α-AlF3 (R-3c) was studied in r2SCAN (remark: without LO-TO splitting), where its highest Γ-point phonon frequency equals 700 1/cm. Within evGW0 from r2SCAN, GaAl4P5 (Cmc21) is found to have a lowest direct quasiparticle bandgap at the evGW₀ level of 2.96 eV. Within r2SCAN, Li2CuH3 (C2/c) is found to have an electron effective mass for density of states calculations of 0.46 m_0, a N_c at 300 K of 7.9e+18 cm⁻³, a gap to the next-higher conduction band of 0.80 eV, a valence-band hole effective mass of 0.68 m_0, a valence band DOS mass of 1.2 m_0 and a 300 K effective density of valence-band states N_V of 3.2e+19 cm⁻³. Within r2SCAN, Ni9RuAl2 (P4/mmm) is found to have an optical absorption per unit volume of a small spherical particle in water between 400 and 700 nm of 13 μm²/μm³ and an optical absorption per unit volume of a small spherical particle in water between 700 and 1350 nm of 3.1 μm²/μm³. Y2PtB10 (Pbam) was studied in r2SCAN, where its theoretical E_gap equals 0.00 eV. Within PBEsol, Mg5Rh6Cu (Immm) is found to have a theoretical E_gap of 0.00 eV. Within r2SCAN, La3GdZr4O14 (R-3m) is found to have an E_hull of 6 meV/atom, a cohesive energy E_c of 7.35 eV per atom and a density of 6.21 g/cm³. SrPbFeBiO6 (F-43m) was studied in PBEsol+U (remark: not the ground state), where its net magnetic moment μ equals 0.50 μ_B/atom. Within r2SCAN, Zr3Cu2 (I4/mmm) is found to have a real dielectric function ε_1(633 nm) of -1.5 and an ε_2 at 633 nm of 24. Within r2SCAN, the KAsF6(10-11) surface (R-3) (top layer half a plane of K, then F) is found to have a specific surface energy of 0.25 J/m². Li2CaHfF8 (I-4) (at 600 kelvin) was studied in r2SCAN, where its wavenumber below which modes carry 50% of the heat in a polycrystal with 100 nm grains equals 54 1/cm and its wavenumber below which modes carry 90% of the heat in a polycrystal with 100 nm grains equals 217 1/cm. Within HSE06, Na4Sc3VSe8 (R-3m) is found to have a theoretical E_gap of 1.51 eV. NaZnHP2O7 (P-1) was studied in HSE06, where its theoretical E_gap equals 6.80 eV. Zr3As2P (P-3m1) was studied in r2SCAN, where its plasma frequency equals 4.88 eV, its root-mean-square Fermi velocity equals 6.01 ×10⁵ m/s, its product of electrical resistivity ρ and carrier mean free path λ equals 13.2 ×10⁻¹⁶ Ω m², its ω_p,min equals 4.49 eV, its Drude plasma energy (maximum over directions) equals 5.07 eV and its electrical resistivity times electron mean free path (ρ·λ) for transport along the best axis equals 12.4 ×10⁻¹⁶ Ω m². Within HSE06 with spin–orbit coupling, holes in Zn2Sn2As3P (C2) is found to have a maximum power factor per unit relaxation time (PF/τ) for Seebeck magnitudes ≥ 100 μV/K at 300 K of 6.5 ×10¹⁰ W/(m K² s) and a maximum power factor per unit relaxation time (PF/τ) for Seebeck magnitudes ≥ 100 μV/K at 600 K of 28 ×10¹⁰ W/(m K² s). Mg2Cd3S5 (R3m) was studied in PET-OMat-S (machine-learned potential), where its V/N equals 24.9 Å³/atom. Ti2S3 (C2/m) was studied in HSE06, where its m_h* in the heaviest direction equals 9.3 m_0, its valence band DOS mass equals 2.6 m_0 and its 300 K effective density of valence-band states N_V equals 1e+20 cm⁻³. CuGeS3 (P21/m) (at 300 kelvin) was studied in r2SCAN+rVV10, where its median free path ℓ of the phonons that carry heat equals 24 nm, its v_median of heat-carrying phonons equals 2.5 km/s and its thermal-conductivity-weighted median phonon lifetime equals 8.8 ps. Within r2SCAN+rVV10, CaLa2N (P-3m1) is found to have a resistivity × MFP, worst axis of 38.7 ×10⁻¹⁶ Ω m² and a transport spin polarization of -40 %. Within r2SCAN, Tl2MgF8 (C2/m) is found to have an electric field gradient (EFG) V_zz at thallium nuclei of -18.5 ×10²¹ V/m², an EFG asymmetry parameter η at the Tl site of 0.75, an electric field gradient (EFG) V_zz at magnesium nuclei of -1.28 ×10²¹ V/m², an EFG asymmetry parameter η at the Mg site of 0.53, a magnitude of C_Q(Mg) of 6.17 MHz and a position of the highest-frequency peak in the magnesium NQR spectrum of 1.76 MHz. Im-3m V(100) on C2/c Cu6Sn5(110) was studied in r2SCAN+rVV10, where its interface separation energy equals 3.52 J/m², its shortest distance across the interface equals 2.48 angstrom and its V_CPD equals -0.670 eV. CsPbInCl6 (P312) was studied in MACE-MPA-0 (machine-learned potential), where its elastic constant C44 equals 3.85 GPa, its isotropic Poisson ratio (VRH) equals 0.320, its v_L (polycrystal) equals 2.175 km/s, its polycrystalline transverse sound velocity equals 1.120 km/s and its Debye temperature derived from elastic moduli equals 109.4 K. Within r2SCAN, TmAuSn (F-43m) is found to have an occupation n_5p per Sn atom of 3.1 and a Sn 5p-band center vs. VBM (occupied states) of -2.87 eV. Within r2SCAN, Mo(110) contact on 4H-SiC(0001) with Si replaced by Ge at the interface (2D concentration of 1.22×10¹⁴ atoms per cm²) (remark: the cell has a built-in field; an idealized interface; this method failed its lab check on Si and Ge) is found to have a Schottky barrier height for electrons, φ_Bn of 1.70 eV and a Schottky barrier height to p-type material, φ_Bp of 0.90 eV. Within r2SCAN, Ba2RhIn2 (C2/m) is found to have a reflection dip wavelength λ_dip of 390 nm and a reflectance at the local minimum of the reflection spectrum of 42 %. Within r2SCAN, cubic HgF2 is found to have a Fröhlich coupling constant α for electrons of 2.02, an electron polaron binding energy of 87 meV, a polaronic electron mass of 0.46 m_0, a Fröhlich polaron coupling constant for holes of 6.60 and a mean longitudinal optical phonon energy of 42 meV. InAl5N6 (P3m1) (-3% isotropic strain within the (0001) plane) was studied in PBEsol, where its conduction-band effective mass equals 0.41 m_0. Sr3NiO4 (Pm-3m) (cell parameters taken from Sr3PbO4) was studied in LC-ωPBE, where its theoretical E_gap equals 7.12 eV. Ga3OCl5 (P-1) was studied in HSE06, where its theoretical E_gap equals 4.73 eV. Within r2SCAN+rVV10, C26H16N4O4 (P-1) is found to have an occupation n_2p per N atom of 3.4 and a N 2p-band center vs. VBM (occupied states) of -4.12 eV. LiSc2Nb6O11 (P-3m1) was studied in r2SCAN, where its net magnetic moment μ equals 0.00 μ_B/atom. Within LDA, Zr2HfN3 (Immm) is found to have an electronic DOS in a window of about ±0.2 eV centered on the Fermi energy of 0.325 states/eV per atom.